Calculated properties

Compound & Space group & Theory & Remark & Result \\
\hline
LiBa4Ga5Se12 & P-421c & r2SCANh & - & unit cell volume (44 atoms) 1230 Å³ \\
zinc-blende ZnSe & F-43m & MACE-MPA-0+D3(BJ) (machine-learned potential) & - & unit cell volume (Z = 4) 182.6 Å³; volume per atom 22.83 Å³ \\
In3Y4Fe2 & P2/m & r2SCAN & - & unit cell volume (9 atoms) 213.5 Å³ \\
VO2 & P21/c & PBEsol & - & unit cell volume (Z = 4) 108.0 Å³ \\
HoAuO2 & P63/mmc & r2SCAN & - & unit cell volume (Z = 2) 129.5 Å³ \\
InAl3O6 & R3 & PBEsol & - & unit cell volume (hexagonal axes) 286.1 Å³; number of atoms in the cell 30 \\
ZrTi3Mo6Cr2 & R3m & BEEF-vdW & - & unit cell volume (hexagonal axes) 594.8 Å³; number of formula units Z 3 \\
TlAg2AlS4 & I-4 & r2SCAN+rVV10 & - & unit cell volume (16 atoms) 368.6 Å³; volume per atom 23.04 Å³ \\
Hf2Zr4FeSn2 & Amm2 & HSE06 & - & unit cell volume 379.2 Å³; number of atoms in the cell 18 \\
RuCuGa & I4mm & PBEsol & - & unit cell volume 77.52 Å³; number of formula units Z 2 \\
ReMn2B6 & Cmcm & PBE & - & unit cell volume (36 atoms) 297.0 Å³ \\
Co2SnPb3 & Fmm2 & LDA & - & unit cell volume (24 atoms) 451.0 Å³ \\
Ca4Sn2SeS7 & Pm & HSE06 & - & unit cell volume 325.1 Å³; number of formula units Z 1; volume per atom 23.22 Å³ \\
BCT-ZnO & - & PBE+D3(BJ) & - & unit cell volume 101.6 Å³; number of atoms in the cell 8; volume per atom 12.71 Å³ \\
TiNb3Zn & P4mm & r2SCAN & - & unit cell volume (Z = 2) 170.3 Å³ \\
KBiSe2 & R-3m & r2SCANh & - & unit cell volume (hexagonal axes) 364.3 Å³; number of formula units Z 3 \\
WSi3O8 & C2 & PBE & doubtful: a missing or small moment may come from starting with too little spin, or none & unit cell volume 371.7 Å³; number of atoms in the cell 24 \\
Ba2CrReO6 & Fm-3m & SevenNet-l3i5 (machine-learned potential) & - & unit cell volume 537.0 Å³; number of atoms in the cell 40; volume per atom 13.42 Å³ \\
Hf2Si3C2Ge3 & R3m & r2SCAN & - & unit cell volume (hexagonal axes) 533.4 Å³; number of formula units Z 3 \\
antiperovskite K3BrO & - & PET-MAD-S 1.6 (machine-learned potential) & - & unit cell volume 140.0 Å³; number of atoms in the cell 5; volume per atom 27.99 Å³ \\
MnVF6 & P21/c & r2SCAN & - & unit cell volume (16 atoms) 205.6 Å³ \\
ReB2 & R-3m & r2SCAN & - & unit cell volume (hexagonal axes, Z = 3) 82.17 Å³ \\
Hf2ZrN & Cmmm & r2SCAN & - & unit cell volume 141.2 Å³; number of formula units Z 2 \\
CoAl2O4 & Fd-3m & r2SCAN+rVV10 & - & unit cell volume (Z = 8) 526.4 Å³ \\